{"formula": "BiFeO4", "sg": "#13", "xc": "r2SCAN+U", "conventional cell volume [Å³]": 169.7, "number of atoms in the cell": 12, "volume per atom [Å³]": 14.14}
{"formula": "CrMoP2", "sg": "#187", "xc": "r2SCAN", "conventional cell volume [Å³]": 56.40, "number of atoms in the cell": 4}
{"formula": "L12 GeNi3", "sg": "#221", "xc": "r2SCAN", "conventional cell volume [Å³]": 44.08, "number of atoms in the cell": 4}
{"formula": "Cs4WO5", "sg": "I4", "xc": "r2SCAN", "conventional cell volume (Z = 2) [Å³]": 468.7}
{"formula": "Ti6NbIr5", "sg": "Cmmm", "xc": "r2SCAN", "conventional cell volume (24 atoms) [Å³]": 362.2, "volume per atom [Å³]": 15.09}
{"formula": "ScTaIr2", "sg": "P42/mmc", "xc": "PBE", "conventional cell volume [Å³]": 264.8, "number of atoms in the cell": 16}
{"formula": "Al2MgO6Ti", "sg": "#146", "xc": "r2SCAN", "conventional cell volume (hexagonal axes, Z = 3) [Å³]": 279.3, "volume per atom [Å³]": 9.310}
{"formula": "O4RhScZn", "sg": "#74", "xc": "vdW-DF2", "conventional cell volume [Å³]": 345.7, "number of formula units Z": 4}